First-principles data

With the Boltzmann equation for a metal (r2SCAN, scaled by Ziman's formula, with PBEsol's spin-orbit correction), we obtain for AlIrY (Pnma, orthorhombic) a phonon-limited resistivity at 77 K by Ziman's formula in r2SCAN, with any correction for spin-orbit coupling of 10.70 μΩ cm.